Calculated properties

According to r2SCAN, LaAg2Si2 in I4/mmm has an average self-force constant of La of 102 N/m, an average self-force constant of Ag of 74 N/m and an average self-force constant of Si of 127 N/m. At the HSEsol+SOC level, tetragonal MgSc3Ir2(110) surface in P4/mmm (4.4 Å film) shows an E_vac − E_F of 3.59 eV. According to r2SCAN+rVV10, Sr3CaAs2N in Immm has a strontium 4d density of states at the Fermi energy per eV per strontium atom of 0.12, a calcium 3d density of states at the Fermi energy per eV per calcium atom of 0.072, an arsenic 4s density of states at the Fermi energy per eV per arsenic atom of 0.004, an arsenic 4p density of states at the Fermi energy per eV per arsenic atom of 0.80 and a nitrogen 2p density of states at the Fermi energy per eV per nitrogen atom of 0.59. According to r2SCAN, tetragonal CaLa4N4 in I4/m has a ρλ along the worst axis of 41.9 ×10⁻¹⁶ Ω m² and a degree of transport spin polarisation of -1 %. According to r2SCAN, orthorhombic Y3RhPt2ZnIn2 in Amm2 has a bulk modulus of 108 GPa. According to HSE06 with spin-orbit coupling where it matters, at 300 K, trigonal AlGeTe3 in P-31m has a valence-band DOS effective mass m_d* from HSE06 of 0.74 m0. At the r2SCAN+rVV10 level, the t-HfO2(001) (distorted by relaxation)/cubic TiC(100) interface (remark: an idealized interface; this method failed its lab check) shows an inverse areal capacitance of the interface with ions held fixed of 1.0 m²/F and a ΔEOT (frozen ions) of 0.3 Å. According to r2SCAN, rhombohedral K3TeO3F3 in R3 has an energy above hull (E_hull) of 0.0 meV per atom, a cohesive energy E_c of 3.75 eV atom⁻¹, a D_calc of 3.40 g/cm³ and an energy of formation including the spin-orbit interaction of -2.142 eV atom⁻¹. According to r2SCAN, monoclinic CsKAuF6 in Cm has a magnitude of e²qQ/h at the K site of 0.748 MHz and a max. NQR freq. (K) of 0.423 MHz. At the r2SCAN+rVV10 level, orthorhombic Bi2GeS4(011) surface in Pnma (terminated by S over BiS, from the bulk band edges) shows a surface ionization potential of 5.33 eV. At the optB88-vdW level, Heusler Mn2VGa in Fm-3m shows a unit-cell edge length a of 5.800 Å. Experiment gives Mn2VGa (Fm-3m) a = 5.905 Å (L21, 298 K). According to r2SCAN, mullite-type Bi2Ga2Al2O9(100) surface (terminated by Bi over Ga, from the bulk band edges) has a surface ionization potential of 5.04 eV.